Simulation summary

DFT (LDA) gives Ir substituting for Nb in 2H-NbS2 (P63/mmc) (1 in 8) (remark: doubtful: it includes the strain energy of another functional's geometry) a substitution energy of 1.65 eV. HSE06 + spin-orbit coupling predicts that AgYOTe (P4/nmm) has a undoped conductivity over relaxation time (a, 900 K) of 5.3e-05 ×10¹⁸ per Ω m s and a undoped conductivity over relaxation time (c, 900 K) of 3.1e-05 ×10¹⁸ per Ω m s. DFT-HSE06 gives a pair made of a boron-on-silicon substitution and hydrogen at an interstitial site in sinoite (Si2N2O) a binding energy (positive if they attract) (B_Si(0) + H_i(+1) → B_Si–H_i(+1)) of 0.62 eV and a binding energy (positive if they attract) (B_Si(-1) + H_i(+1) → B_Si–H_i(0)) of 1.57 eV. r2SCAN+rVV10 gives AuMnK2S4 (Fddd) a nearest neighbours (Mn–S) of 2.16 Å, a nearest neighbours (Au–S) of 2.45 Å and a nearest neighbours (K–S) of 3.24 Å. DFT-r2SCAN gives Sc2Co17 (R-3m) a site moments (Sc) of -0.41 μB. r2SCAN+rVV10 gives C6H16Cl4N2Pb (P21/c) an elastic constant (C44) of 6.7 GPa, an elastic constant (C55) of 6.7 GPa, an elastic constant (C66) of 4.0 GPa, an elastic constant (C15) of 1.8 GPa, an elastic constant (C25) of -1.7 GPa and an elastic constant (C35) of -3.8 GPa. r2SCAN + spin-orbit coupling predicts that electrons in C12H8FeN10 (C2/m) (remark: The undoped crystal's own electrons and holes change the coefficient by 10 μV/K or more up to 10¹⁸ per cm³ at 900 K, and the second set's often at heavier doping and lower temperature too. Those values hang on the gap, and on giving electrons and holes the same relaxation time. r2SCAN usually makes a gap too narrow. HSE06 gives these bands a gap of 2.90 eV; The electrons are so heavy that they may hop rather than move in bands, which the calculation assumes) has a highest power factor over relaxation time (300 K) of 6.5 ×10¹⁰ W/(m K² s), a highest power factor over relaxation time (600 K) of 6.1 ×10¹⁰ W/(m K² s) and a highest power factor over relaxation time (900 K) of 5.3 ×10¹⁰ W/(m K² s). r2SCAN with HSE06 band edges predicts that a copper-on-magnesium substitution in zinc-blende MgS has a transition level above valence band (+1/0) of 0.70 eV, a transition level below conduction band (+1/0) of 3.83 eV, a transition level above valence band (0/-1) of 2.09 eV and a transition level below conduction band (0/-1) of 2.43 eV. r2SCAN+rVV10 with HSE06 band edges predicts that the KBr(110)/CaZn2P2(10-11) interface has a valence offset (film less substrate) of -3.40 eV and a conduction offset (film less substrate) of 0.619 eV. r2SCAN + spin-orbit coupling gives InNi2Zr2Sb (I-42d) (remark: The undoped crystal's own electrons and holes change the coefficient by 10 μV/K or more up to 10¹⁹ per cm³ at 600 K and up to 10²⁰ at 900 K, and the second set's often at heavier doping and lower temperature too. Those values, of which some even have their sign reversed, hang on the gap, and on giving electrons and holes the same relaxation time. HSE06 gives these bands a gap of 0.58 eV) a undoped Seebeck coefficient with scattering by density of states (300 K) of -898 μV/K, a undoped Seebeck coefficient with scattering by density of states (600 K) of -493 μV/K and a undoped Seebeck coefficient with scattering by density of states (900 K) of -357 μV/K. DFT-r2SCAN gives a random alloy of Mo0.476Nb1.524C (P-31m) a mean nearest neighbour distances (Mo–C) of 2.14 Å and a mean nearest neighbour distances (Nb–C) of 2.18 Å. DFT-r2SCAN gives PtNiCa4 (C2/c) a mean Bader charge (Ca) of 1.19 e, a mean Bader charge (Ni) of -1.98 e and a mean Bader charge (Pt) of -2.77 e. DFT-r2SCAN gives RuAg3I2F6 (C2/m) a distance to the next valence band of its spin of 0.08 eV. DFT-HSE06 predicts that ordered CdGe0.5Si0.5P2(001) surface (I-4) (outermost layer half a layer of P, subsurface CdSi, from the bulk band edges) has a surface ionization energy of 6.01 eV. DFT-r2SCAN gives Zn3Zr3C (Fd-3m) a mean linear thermal expansion at 300 K of 9.9 ppm/K, a mean linear thermal expansion from 300 to 1000 K of 10.8 ppm/K, a fully quasi harmonic thermal expansion at 300 K of 10.4 ppm/K, an electrons part of thermal expansion of 0.2 ppm/K, a mean Gruneisen parameter at 300 K of 1.65 and a thermal pressure at 300 K of 3.9 MPa/K. DFT-r2SCAN gives W5Ta (Cmmm) an elastic constant (C11) of 485 GPa, an elastic constant (C12) of 193 GPa, an elastic constant (C13) of 225 GPa, an elastic constant (C22) of 512 GPa, an elastic constant (C23) of 193 GPa and an elastic constant (C33) of 486 GPa.